Simulation summary

Compound	Symmetry	System	Method	Remark	Result
MgAl2S4	R-3m	H_i, in the growth that favours it most	r2SCAN+rVV10 with HSE06 band edges	-	formation energy with Fermi level at valence band top (charge +1) 0.05 eV; formation energy with Fermi level at valence band top (charge -1) 2.84 eV
CaMgSe2	R-3m	La_Ca, in the growth that favours it most	r2SCAN with HSE06 band edges	further charges may be stable	formation energy with Fermi level at valence band top (charge +1) -1.93 eV; formation energy with Fermi level at valence band top (charge -1) 4.46 eV; formation energy with Fermi level at valence band top (charge -2) 8.14 eV
Pb2O3	R-3	N on O's site, in equilibrium with the phases into which the crystal would decompose	r2SCAN+rVV10 with HSE06 band edges	further charges may be stable	formation energy with Fermi level at valence band top (charge +2) 3.56 eV; formation energy with Fermi level at valence band top (charge +1) 4.19 eV; formation energy with Fermi level at valence band top (charge 0) 4.94 eV; formation energy with Fermi level at valence band top (charge -1) 5.85 eV
bixbyite In2O3	-	P_O, in the growth that favours it most	r2SCAN with HSE06 band edges	further charges may be stable	formation energy with Fermi level at valence band top (charge 0) 4.03 eV; formation energy with Fermi level at valence band top (charge -1) 7.21 eV
BaB2Se4	Cccm	Se_i, in the growth that favours it most	r2SCAN+rVV10 with HSE06 band edges	-	formation energy with Fermi level at valence band top (charge +2) -0.34 eV; formation energy with Fermi level at valence band top (charge +1) 0.41 eV; formation energy with Fermi level at valence band top (charge 0) 0.87 eV; formation energy with Fermi level at valence band top (charge -1) 3.15 eV; formation energy with Fermi level at valence band top (charge -2) 6.00 eV
wurtzite-stannite Cu2HgGeS4	-	Ho_Hg, in the growth that favours it most	r2SCAN with HSE06 band edges	-	formation energy with Fermi level at valence band top (charge +1) 0.51 eV; formation energy with Fermi level at valence band top (charge 0) 1.69 eV; formation energy with Fermi level at valence band top (charge -1) 3.50 eV
tetragonal AGGS	I$\bar{4}$	Pr atom occupying an Ag lattice site, in the growth environment that most promotes this defect	r2SCAN with HSE06 band edges	-	formation energy with Fermi level at valence band top (charge -4) 14.01 eV
BaIn2O4	P21/m	Ni on In's site, site 2e at 0.84 0.25 0.89, in the growth that favours it most	r2SCAN with HSE06 band edges	-	formation energy with Fermi level at valence band top (charge +3) -0.44 eV; formation energy with Fermi level at valence band top (charge +1) -0.88 eV; formation energy with Fermi level at valence band top (charge 0) 0.56 eV; formation energy with Fermi level at valence band top (charge -1) 2.74 eV
Sr2ZrO4	Pbam	V_O, site 4g at 0.21 0.05 0, in the growth that favours it most	r2SCAN with HSE06 band edges	further charges may be stable	formation energy with Fermi level at valence band top (charge +2) -6.54 eV; formation energy with Fermi level at valence band top (charge +1) -3.40 eV; formation energy with Fermi level at valence band top (charge 0) 0.74 eV
CdSiAsP	Cc	In_Cd, in the growth that favours it most	r2SCAN with HSE06 band edges	-	formation energy with Fermi level at valence band top (charge +1) -0.53 eV; formation energy with Fermi level at valence band top (charge 0) 1.26 eV; formation energy with Fermi level at valence band top (charge -1) 3.39 eV
K2LiInAs2	Cmce	O_As, site 8f at 0 0.1 0.23, in the growth that favours it most	r2SCAN+rVV10 with HSE06 band edges	further charges may be stable	formation energy with Fermi level at valence band top (charge +1) 0.94 eV; formation energy with Fermi level at valence band top (charge 0) 2.16 eV; formation energy with Fermi level at valence band top (charge -1) 3.33 eV
MgCd2Te3	Cc	Ni_Mg, in the growth that favours it most	r2SCAN+rVV10 with HSE06 band edges	-	formation energy with Fermi level at valence band top (charge +2) 0.99 eV; formation energy with Fermi level at valence band top (charge +1) 0.63 eV; formation energy with Fermi level at valence band top (charge 0) 0.81 eV; formation energy with Fermi level at valence band top (charge -1) 2.27 eV; formation energy with Fermi level at valence band top (charge -2) 4.75 eV
K5AgO2S	P4/mmm	V_K, site 1a at 0 0 0, in the growth that favours it most	r2SCAN+rVV10 with HSE06 band edges	further charges may be stable	formation energy with Fermi level at valence band top (charge 0) 1.39 eV; formation energy with Fermi level at valence band top (charge -1) 2.42 eV
2-MnP4	P-1	Mn vacancy, in the growth that favours it most	r2SCAN with HSE06 band edges	further charges may be stable	formation energy with Fermi level at valence band top (charge 0) 2.62 eV; formation energy with Fermi level at valence band top (charge -1) 2.65 eV; formation energy with Fermi level at valence band top (charge -2) 3.69 eV
RbYS2	R-3m	Rb_i, in the growth that favours it most	r2SCAN+rVV10 with HSE06 band edges	-	formation energy with Fermi level at valence band top (charge +1) -0.07 eV; formation energy with Fermi level at valence band top (charge 0) 3.12 eV
ZrTiO4	P2/c	Al on Ti's site, in the growth that favours it most	r2SCAN with HSE06 band edges	-	formation energy with Fermi level at valence band top (charge 0) 1.83 eV; formation energy with Fermi level at valence band top (charge -1) 2.83 eV
Li2CaGeO4	I-42m	La_Ca, in the growth that favours it most	r2SCAN with HSE06 band edges	-	formation energy with Fermi level at valence band top (charge +1) -3.38 eV; formation energy with Fermi level at valence band top (charge -1) 7.02 eV
Ga7BN8	Cm	B on N's site, site 4b at 0.08 0.28 0.53, in the growth that favours it most	r2SCAN with HSE06 band edges	further charges may be stable	formation energy with Fermi level at valence band top (charge +2) 1.06 eV; formation energy with Fermi level at valence band top (charge +1) 3.00 eV; formation energy with Fermi level at valence band top (charge 0) 4.59 eV; formation energy with Fermi level at valence band top (charge -1) 6.29 eV; formation energy with Fermi level at valence band top (charge -2) 9.14 eV
Ag2CdSiTeSe3	Cm	Se_Te, in the growth that favours it most	r2SCAN+rVV10 with HSE06 band edges	Its formation energy is below zero at every Fermi level, so either the crystal takes up this defect in bulk, or a competing phase that would limit it isn't listed	formation energy with Fermi level at valence band top (charge 0) -0.19 eV
K2TiO3	Cmcm	Ba_K, in the growth that favours it most	r2SCAN with HSE06 band edges	further charges may be stable	formation energy with Fermi level at valence band top (charge +1) -3.50 eV
stannite Cu2ZnGeSe4	-	Cr_Zn, in the growth that favours it most	r2SCAN with HSE06 band edges	-	formation energy with Fermi level at valence band top (charge 0) 0.91 eV; formation energy with Fermi level at valence band top (charge -1) 1.89 eV
Ge(SeO3)2	P21/c	interstitial H, in the growth that favours it most	r2SCAN with HSE06 band edges	-	formation energy with Fermi level at valence band top (charge +1) -1.62 eV; formation energy with Fermi level at valence band top (charge 0) 1.59 eV; formation energy with Fermi level at valence band top (charge -1) 5.79 eV
BeGeN2	Pna21	V_Ge, in equilibrium with the phases into which the crystal would decompose	r2SCAN with HSE06 band edges	further charges may be stable	formation energy with Fermi level at valence band top (charge -2) 11.69 eV; formation energy with Fermi level at valence band top (charge -3) 14.57 eV; formation energy with Fermi level at valence band top (charge -4) 18.28 eV
Sr2TaN3	C2/c	Sr_i, in the growth that favours it most	r2SCAN with HSE06 band edges	further charges may be stable	formation energy with Fermi level at valence band top (charge +2) -1.58 eV; formation energy with Fermi level at valence band top (charge +1) 0.81 eV; formation energy with Fermi level at valence band top (charge 0) 3.53 eV
CuScHfSe4	Imma	Mg on Sc's site, in the growth that favours it most	r2SCAN with HSE06 band edges	-	formation energy with Fermi level at valence band top (charge 0) 0.69 eV; formation energy with Fermi level at valence band top (charge -1) 0.70 eV
CdZnS2	P-4m2	Al_Zn, in the growth that favours it most	r2SCAN with HSE06 band edges	further charges may be stable	formation energy with Fermi level at valence band top (charge +1) -1.82 eV; formation energy with Fermi level at valence band top (charge 0) 0.69 eV
Li2MgBr4	Cmmm	Li_i, in the growth that favours it most	r2SCAN with HSE06 band edges	further charges may be stable	formation energy with Fermi level at valence band top (charge +1) -3.56 eV
CaLu2O4	Pnma	F on O's site, site 4c at 0.49 0.25 0.29, in the growth that favours it most	r2SCAN with HSE06 band edges	further charges may be stable	formation energy with Fermi level at valence band top (charge +1) -3.79 eV
Cu2GaAlTe4	I-4	Al on Ga's site, in the growth that favours it most	r2SCAN+rVV10 with HSE06 band edges	-	formation energy with Fermi level at valence band top (charge 0) 0.00 eV
HgIn4As4Se	R3m	O_As, site 3a at 0 0 0.05, in the growth that favours it most	r2SCAN+rVV10 with HSE06 band edges	-	formation energy with Fermi level at valence band top (charge +1) 1.10 eV; formation energy with Fermi level at valence band top (charge 0) 1.40 eV; formation energy with Fermi level at valence band top (charge -1) 2.50 eV
CrVO4-type InPO4	-	V_O, site 8f at 0 0.25 0.06, in the growth that favours it most	r2SCAN with HSE06 band edges	further charges may be stable	formation energy with Fermi level at valence band top (charge +2) -2.21 eV; formation energy with Fermi level at valence band top (charge +1) -0.71 eV; formation energy with Fermi level at valence band top (charge 0) 1.06 eV
In2(CN2)3	R-3c	P_N, in equilibrium with the phases into which the crystal would decompose	r2SCAN with HSE06 band edges	further charges may be stable	formation energy with Fermi level at valence band top (charge +3) 1.45 eV; formation energy with Fermi level at valence band top (charge +2) 1.62 eV; formation energy with Fermi level at valence band top (charge +1) 2.35 eV; formation energy with Fermi level at valence band top (charge 0) 3.37 eV; formation energy with Fermi level at valence band top (charge -1) 7.03 eV